[r2SCAN meta-GGA] TmP5O14 in C2/c: average net Bader charge per Tm atom = 2.41 e, average net Bader charge per P atom = 3.88 e, average net Bader charge per O atom = -1.56 e
[r2SCAN meta-GGA] AgCuSr in P-6m2: average net Bader charge per Sr atom = 1.38 e, average net Bader charge per Cu atom = -0.55 e, average net Bader charge per Ag atom = -0.82 e
[r2SCAN+rVV10] CsLiHgCl4 in P21/m: average net Bader charge per Cs atom = 0.87 e, average net Bader charge per Li atom = 0.91 e, average net Bader charge per Hg atom = 0.86 e, average net Bader charge per Cl atom = -0.66 e
[r2SCAN meta-GGA] AlZn2Mg6 in Immm: average net Bader charge per Mg atom = 1.35 e, average net Bader charge per Zn atom = -2.55 e, average net Bader charge per Al atom = -3.01 e
[r2SCAN meta-GGA] V3Ti4 in P21/m: average net Bader charge per Ti atom = 0.48 e, average net Bader charge per V atom = -0.64 e
[r2SCAN+U] Mn4La3CaO10 in Pc: average net Bader charge per Ca atom = 1.59 e, average net Bader charge per La atom = 2.10 e, average net Bader charge per Mn atom = 1.52 e, average net Bader charge per O atom = -1.40 e
[r2SCAN meta-GGA] FeV5 in Cmmm: average net Bader charge per V atom = 0.26 e, average net Bader charge per Fe atom = -1.28 e
[r2SCAN meta-GGA] La4CoAl in P21/m: average net Bader charge per La atom = 0.79 e, average net Bader charge per Co atom = -1.61 e, average net Bader charge per Al atom = -1.56 e
[r2SCAN meta-GGA] TiCuGeSi in P4/nmm: average net Bader charge per Ti atom = 1.32 e, average net Bader charge per Cu atom = -0.14 e, average net Bader charge per Ge atom = -0.66 e, average net Bader charge per Si atom = -0.52 e
[r2SCAN meta-GGA] Be8CoTi3 in R3m: average net Bader charge per Ti atom = 1.08 e, average net Bader charge per Co atom = -1.11 e
[r2SCAN+U] La2NiGeO6 in P21/c: average net Bader charge per La atom = 2.16 e, average net Bader charge per Ni atom = 1.33 e, average net Bader charge per Ge atom = 2.51 e, average net Bader charge per O atom = -1.36 e
[r2SCAN meta-GGA] NdNiIn in P-62m: average net Bader charge per Nd atom = 1.35 e, average net Bader charge per Ni atom = -0.99 e, average net Bader charge per In atom = -0.36 e
[r2SCAN meta-GGA] Pd5Ca4P5 in Cmcm: average net Bader charge per Ca atom = 1.45 e, average net Bader charge per Pd atom = -0.46 e, average net Bader charge per P atom = -0.70 e
[r2SCAN+rVV10] Pb2CdO2At2 in C2/m: average net Bader charge per Cd atom = 1.03 e, average net Bader charge per Pb atom = 1.22 e, average net Bader charge per O atom = -1.22 e, average net Bader charge per At atom = -0.51 e
[r2SCAN+U] TaMoO4 in I41md: average net Bader charge per Ta atom = 2.93 e, average net Bader charge per Mo atom = 2.06 e, average net Bader charge per O atom = -1.25 e
[r2SCAN meta-GGA] Pt8Sr2As in Amm2: average net Bader charge per Sr atom = 1.47 e, average net Bader charge per Pt atom = -0.40 e, average net Bader charge per As atom = 0.25 e
[r2SCAN meta-GGA] Pt7HfGe2 in I4/mmm: average net Bader charge per Hf atom = 2.03 e, average net Bader charge per Pt atom = -0.52 e, average net Bader charge per Ge atom = 0.81 e
[r2SCAN meta-GGA] AlPdIrMn in I-4m2: average net Bader charge per Mn atom = 0.91 e, average net Bader charge per Ir atom = -1.97 e, average net Bader charge per Pd atom = -0.94 e, average net Bader charge per Al atom = 2.00 e
[r2SCAN meta-GGA] Bi3PdO7 in C2221: average net Bader charge per Bi atom = 2.05 e, average net Bader charge per Pd atom = 1.52 e, average net Bader charge per O atom = -1.10 e
[r2SCAN+U+rVV10] CuPbKBr5 in C2/c: average net Bader charge per K atom = 0.87 e, average net Bader charge per Pb atom = 1.21 e, average net Bader charge per Cu atom = 0.79 e, average net Bader charge per Br atom = -0.57 e
[r2SCAN+rVV10] La4SeS3 in Cmmm: average net Bader charge per La atom = 1.56 e, average net Bader charge per Se atom = -1.48 e, average net Bader charge per S atom = -1.59 e
[r2SCAN+rVV10] EuZnCl4 in I41/a: average net Bader charge per Eu atom = 1.61 e, average net Bader charge per Zn atom = 1.21 e, average net Bader charge per Cl atom = -0.70 e
[r2SCAN+rVV10] PdKCsBr4 in Pmmm: average net Bader charge per Cs atom = 0.84 e, average net Bader charge per K atom = 0.85 e, average net Bader charge per Pd atom = 0.45 e, average net Bader charge per Br atom = -0.54 e
[r2SCAN meta-GGA] Sc3PdNa3O8 in R-3m: average net Bader charge per Na atom = 0.87 e, average net Bader charge per Pd atom = 1.38 e, average net Bader charge per Sc atom = 2.07 e, average net Bader charge per O atom = -1.27 e
[r2SCAN meta-GGA] Nb2CAs MAX phase: average net Bader charge per Nb atom = 1.49 e, average net Bader charge per C atom = -1.87 e, average net Bader charge per As atom = -1.12 e
[r2SCAN+U] Mo2La2O7 in I41/a: average net Bader charge per La atom = 2.16 e, average net Bader charge per Mo atom = 2.37 e, average net Bader charge per O atom = -1.29 e
[r2SCAN meta-GGA] Fe2Y6Ge in Immm: average net Bader charge per Y atom = 1.05 e, average net Bader charge per Fe atom = -1.96 e, average net Bader charge per Ge atom = -2.40 e
[r2SCAN meta-GGA] Co8FeHf3 in R3m: average net Bader charge per Hf atom = 1.48 e, average net Bader charge per Fe atom = 0.16 e, average net Bader charge per Co atom = -0.57 e
[r2SCAN meta-GGA] NiTbSi2 in Cmcm: average net Bader charge per Tb atom = 1.57 e, average net Bader charge per Ni atom = -0.98 e, average net Bader charge per Si atom = -0.30 e
[r2SCAN meta-GGA] Rh3Se4 in C2/m: average net Bader charge per Rh atom = 0.30 e, average net Bader charge per Se atom = -0.23 e
[r2SCAN+rVV10] CuC4N2H4Cl2 in C2/m: average net Bader charge per Cu atom = 1.06 e, average net Bader charge per C atom = 0.55 e, average net Bader charge per N atom = -1.30 e, average net Bader charge per H atom = 0.15 e, average net Bader charge per Cl atom = -0.64 e
[r2SCAN meta-GGA] Tb2LiRbS4 in Cmcm: average net Bader charge per Rb atom = 0.82 e, average net Bader charge per Li atom = 0.87 e, average net Bader charge per Tb atom = 1.97 e, average net Bader charge per S atom = -1.40 e